{"formula": "GaAl3N4", "sg": "Pmn21", "xc": "CHGNet 0.3.0 (machine-learned potential)", "volume of the conventional unit cell [Å³]": 174.1, "number of atoms in the cell": 16, "volume per atom [Å³]": 10.88}
{"formula": "Li2GdSiN3", "sg": "C2/m", "xc": "r2SCAN+rVV10", "volume of the conventional unit cell (Z = 4) [Å³]": 347.5}
{"formula": "C₃H₆N₂O₂S", "sg": "P2₁/c, monoclinic", "xc": "r2SCAN+rVV10", "volume of the conventional unit cell [Å³]": 526.4, "number of formula units Z": 4, "volume per atom [Å³]": 9.400}
{"formula": "IrCu", "sg": "P4/nmm, tetragonal", "xc": "PET-OMAD-S (machine-learned potential)", "volume of the conventional unit cell [Å³]": 51.53, "number of formula units Z": 2}
{"formula": "TiHfCo₂Si₂", "sg": "P2₁/m, monoclinic", "xc": "PBE", "volume of the conventional unit cell [Å³]": 165.1, "number of formula units Z": 2, "volume per atom [Å³]": 13.76}
{"formula": "Ca₂Na₂SeTeF₂", "sg": "P4mm, tetragonal", "xc": "r2SCAN", "volume of the conventional unit cell [Å³]": 167.6, "number of formula units Z": 1, "volume per atom [Å³]": 20.95}
{"formula": "chalcopyrite ZnSiAs₂", "sg": "I4̄2d, tetragonal", "xc": "SevenNet-0 (machine-learned potential)", "volume of the conventional unit cell (16 atoms) [Å³]": 359.5}
{"formula": "InGa3S6", "sg": "P1", "xc": "r2SCAN+rVV10", "volume of the conventional unit cell [Å³]": 1349, "number of formula units Z": 6}
{"formula": "Yb₂Cu₃(TeO₃)₄Cl₄", "sg": "P1̄, triclinic", "xc": "r2SCAN+rVV10", "volume of the conventional unit cell [Å³]": 388.2, "number of atoms in the cell": 25}
{"formula": "Ag₈Cu₃Co₂O₁₀", "sg": "Cm, monoclinic", "xc": "PBE+U", "volume of the conventional unit cell [Å³]": 679.4, "number of atoms in the cell": 46}
{"formula": "hcp Hf", "sg": "P6₃/mmc, hexagonal", "xc": "MACE-MPA-0 (machine-learned potential)", "volume of the conventional unit cell (2 atoms) [Å³]": 44.85}
{"formula": "FeNiB2", "sg": "Amm2", "xc": "PBE", "volume of the conventional unit cell (Z = 2) [Å³]": 64.13}
{"formula": "GaAl₃N₃P", "sg": "Pm, monoclinic", "xc": "SevenNet-l3i5 (machine-learned potential)", "volume of the conventional unit cell (8 atoms) [Å³]": 102.4}
{"formula": "bcc Sn", "xc": "r2SCAN", "volume of the conventional unit cell [Å³]": 53.64, "number of atoms in the cell": 2}
{"formula": "TiWCo₆", "sg": "Fm3̄m, cubic", "xc": "r2SCAN", "volume of the conventional unit cell (Z = 4) [Å³]": 363.2}
{"formula": "ordered W₀.₅Mo₀.₅Te₂", "sg": "Cmm2, orthorhombic", "xc": "rVV10", "volume of the conventional unit cell [Å³]": 325.3, "number of atoms in the cell": 12}
{"formula": "Ti₈CuC₃N₄", "sg": "P4₃32, cubic", "xc": "r2SCAN", "volume of the conventional unit cell (Z = 4) [Å³]": 664.3}
{"formula": "Fe₅Pt₄Ni", "sg": "Pmmm, orthorhombic", "xc": "MACE-MPA-0 (machine-learned potential)", "volume of the conventional unit cell (10 atoms) [Å³]": 136.0}
{"formula": "MgNiCoO₄", "sg": "Imma, orthorhombic", "xc": "r2SCAN+U", "volume of the conventional unit cell [Å³]": 280.3, "number of atoms in the cell": 28}
{"formula": "HfSeCl2", "sg": "R3m", "xc": "LDA", "volume of the conventional unit cell (hexagonal axes) [Å³]": 228.2, "number of formula units Z": 3, "volume per atom [Å³]": 19.02}
{"formula": "YbSb₂O₄Br", "sg": "P4/mmm, tetragonal", "xc": "r2SCAN", "volume of the conventional unit cell (Z = 1) [Å³]": 128.5, "volume per atom [Å³]": 16.06}
{"formula": "Ni₅SnSb", "sg": "P4/mmm, tetragonal", "xc": "PBEsol", "volume of the conventional unit cell (7 atoms) [Å³]": 96.00}
{"formula": "TiCrMo₂C₂N₂", "sg": "P3̄m1, trigonal", "xc": "optPBE-vdW", "volume of the conventional unit cell (16 atoms) [Å³]": 157.9}
{"formula": "chalcopyrite CuAlSe₂", "sg": "I4̄2d, tetragonal", "xc": "r2SCAN+rVV10", "volume of the conventional unit cell (Z = 4) [Å³]": 341.8}
{"formula": "Ge₂STe", "sg": "Pm, monoclinic", "xc": "rev-vdW-DF2", "volume of the conventional unit cell [Å³]": 205.8, "number of formula units Z": 2, "volume per atom [Å³]": 25.73}
{"formula": "SbAsO₄", "sg": "I4₁/a, tetragonal", "xc": "LDA", "volume of the conventional unit cell [Å³]": 281.8, "number of formula units Z": 4}
{"formula": "KSe₂", "sg": "I4/mcm, tetragonal", "xc": "r2SCAN+rVV10", "volume of the conventional unit cell [Å³]": 363.4, "number of formula units Z": 4, "volume per atom [Å³]": 30.28}
{"formula": "ScVCl₈", "sg": "P2, monoclinic", "xc": "PBE+D3(BJ)", "volume of the conventional unit cell (Z = 1) [Å³]": 249.0, "volume per atom [Å³]": 24.90}
{"formula": "CaPbTi₂O₆", "sg": "P4mm, tetragonal", "xc": "PBE", "volume of the conventional unit cell [Å³]": 134.3, "number of formula units Z": 1, "volume per atom [Å³]": 13.43}
{"formula": "GeSi2C2Sn", "sg": "Cm", "xc": "r2SCAN", "volume of the conventional unit cell [Å³]": 182.3, "number of formula units Z": 2}
{"formula": "NbGe2O6", "sg": "P-31m", "xc": "TPSS", "volume of the conventional unit cell (9 atoms) [Å³]": 95.32, "volume per atom [Å³]": 10.59}
{"formula": "Cs₂Rb₂AgAu₃S₂Se₂", "sg": "P1, triclinic", "xc": "HSE06", "remark": "doubtful: the cells may differ in a second way, such as a distortion that only some of them made, so their differences needn't come from the stated change", "volume of the conventional unit cell (Z = 1) [Å³]": 468.7, "volume per atom [Å³]": 39.06}